First-principles data

When AgAuTe₂S₂ (P2/c, monoclinic) is calculated with r²SCAN+rVV10, the quadrupole coupling size (S) is 23.3 MHz and the highest NQR line (S) is 13.4 MHz.
When TaPd₉Al₂ (P4/mmm, tetragonal) is calculated with DFT (r2SCAN), the mean Bader basin volume (Ta) is 12.6 Å³, the mean Bader basin volume (Pd) is 16.5 Å³ and the mean Bader basin volume (Al) is 7.8 Å³.
When ScFeRh₄Ga₂ (P4/mmm, tetragonal) is calculated with DFT (r2SCAN), the net magnetic moment is 0.00 μB per atom.
When a dilute F solute on C's site in W2C (Pbcn) is calculated with DFT (r2SCAN) (remark: with a chemical potential of -0.35 eV for the replaced atom), the heat of solution from its element is 2.14 eV.
We ran DFT (r2SCAN) on Ba₃Pb₂(BO₃)₃Cl (C222₁, orthorhombic) (remark: signs depend on the cell's orientation) and found that its piezoelectric stress coefficient (e14) is 0.16 C/m², its piezoelectric stress coefficient (e25) is 0.13 C/m² and its piezoelectric stress coefficient (e36) is -0.12 C/m².
When Bi4O7 (P-1) is calculated with DFT (r2SCAN), the static dielectric constant is 35.5.
When ordered NiSi₁.₅Ge₀.₅ (Pn-3m, cubic) is calculated with MACE-MPA-0 (machine-learned potential), the formation energy is -0.27 eV per atom.
We ran r²SCAN + spin-orbit coupling on rhombohedral barium bismuth oxide (R-3, rhombohedral) and found that its valence spin splitting is 0.00 meV, its valence spin splitting coefficient α is 0.00 eV Å, its conduction spin splitting is 0.00 meV and its conduction spin splitting coefficient α is 0.00 eV Å.